First-principles data

[HSE] rock-salt magnesium oxide: phonon thermal conductivity along a at 300 K from the BTE with HSE06 force constants = 54.27 W/m·K, lattice contribution to the thermal conductivity along b at 300 K (Boltzmann transport, HSE06 hybrid functional) = 54.27 W/m·K, HSE06 κ_ph(300 K) along the crystallographic c axis from the Peierls–Boltzmann equation = 54.27 W/m·K, κ-weighted median phonon MFP (HSE06, BTE, 300 K) = 40.9 nm, average isotopically pure lattice thermal conductivity at 300 K (BTE, HSE06) = 61.03 W/m·K, four-phonon scattering fraction for heat-carrying phonons at 300 K (BTE, HSE06) = 11.0 %; vs measured: thermal conductivity 38 W/(m K) (ceramic, 298 K), thermal conductivity 36 W/(m K) (filler material)
[HSE] ZnAl3ZrN5 (P21): phonon thermal conductivity along a at 300 K from the BTE with HSE06 force constants = 24.04 W/m·K, lattice contribution to the thermal conductivity along b at 300 K (Boltzmann transport, HSE06 hybrid functional) = 28.41 W/m·K, HSE06 κ_ph(300 K) along the crystallographic c axis from the Peierls–Boltzmann equation = 23.84 W/m·K, κ-weighted median phonon MFP (HSE06, BTE, 300 K) = 240.1 nm, average isotopically pure lattice thermal conductivity at 300 K (BTE, HSE06) = 26.26 W/m·K, four-phonon scattering fraction for heat-carrying phonons at 300 K (BTE, HSE06) = 2.8 %
[HSE] K6NaCaSc(CN2)6 (P2/m): phonon thermal conductivity along a at 300 K from the BTE with HSE06 force constants = 1.41 W/m·K, lattice contribution to the thermal conductivity along b at 300 K (Boltzmann transport, HSE06 hybrid functional) = 1.15 W/m·K, HSE06 κ_ph(300 K) along the crystallographic c axis from the Peierls–Boltzmann equation = 0.97 W/m·K, κ-weighted median phonon MFP (HSE06, BTE, 300 K) = 5.1 nm, average isotopically pure lattice thermal conductivity at 300 K (BTE, HSE06) = 1.20 W/m·K, four-phonon scattering fraction for heat-carrying phonons at 300 K (BTE, HSE06) = 24.3 %